Q: What does r2SCAN+rVV10 give for Bi₂Ir in P2₁/c?
A: The permittivity at 633 nm (ε1) is 16 and the permittivity at 633 nm (ε2) is 24.

Task: estimate the r²SCAN result for Ga₄NiSr in Cmcm.
Answer: permittivity at 633 nm (ε1) -15 and permittivity at 633 nm (ε2) 22